ordered Cd0.25Zn0.75Se in P-4m2, V_Se defect, site 2g at 0 0.5 0.14, in the growth that favours it most | r2SCAN+rVV10 with HSE06 band edges (remark: further charges may be stable) | energy of formation for net charge +2 with the electron chemical potential at the VBM 0.01 eV | energy of formation for net charge +1 with the electron chemical potential at the VBM 0.95 eV | energy of formation for net charge 0 with the electron chemical potential at the VBM 1.42 eV
B2AsP in P-4m2, C_As defect, in the growth that favours it most | r2SCAN with HSE06 band edges | energy of formation for net charge 0 with the electron chemical potential at the VBM 2.21 eV | energy of formation for net charge -1 with the electron chemical potential at the VBM 2.27 eV
ordered Mg0.5Hg0.5Se in P-4m2, Al_Mg defect, in the growth that favours it most | r2SCAN+rVV10 with HSE06 band edges | energy of formation for net charge +1 with the electron chemical potential at the VBM -1.14 eV | energy of formation for net charge 0 with the electron chemical potential at the VBM 0.36 eV
sodalite-type Mg4P6N12S, F_S defect, in the growth that favours it most | r2SCAN with HSE06 band edges | energy of formation for net charge +1 with the electron chemical potential at the VBM -2.48 eV | energy of formation for net charge 0 with the electron chemical potential at the VBM 1.18 eV | energy of formation for net charge -1 with the electron chemical potential at the VBM 5.46 eV | energy of formation for net charge -2 with the electron chemical potential at the VBM 11.63 eV | energy of formation for net charge -3 with the electron chemical potential at the VBM 18.25 eV
magnesium cadmium tin arsenide (MgCdSn2As4) in I-4, C_As defect, in the growth that favours it most | r2SCAN+rVV10 with HSE06 band edges | energy of formation for net charge 0 with the electron chemical potential at the VBM 3.29 eV | energy of formation for net charge -1 with the electron chemical potential at the VBM 3.31 eV
Ca3Ge2As4 in P21/c, Sn on As's site, site 4e at 0.49 0.2 0.77, in the growth that favours it most | r2SCAN with HSE06 band edges | energy of formation for net charge +1 with the electron chemical potential at the VBM 1.24 eV | energy of formation for net charge 0 with the electron chemical potential at the VBM 1.11 eV | energy of formation for net charge -1 with the electron chemical potential at the VBM 1.60 eV
β-MoMgO4 in C2/m, Li_Mg defect, site 4g at 0 0.18 0, in the growth that favours it most | r2SCAN with HSE06 band edges | energy of formation for net charge 0 with the electron chemical potential at the VBM 1.85 eV | energy of formation for net charge -1 with the electron chemical potential at the VBM 3.23 eV
full-Heusler TiFe2Si, Sb_Si defect, in the growth that favours it most | r2SCAN with HSE06 band edges | energy of formation for net charge +1 with the electron chemical potential at the VBM 0.64 eV | energy of formation for net charge 0 with the electron chemical potential at the VBM 2.57 eV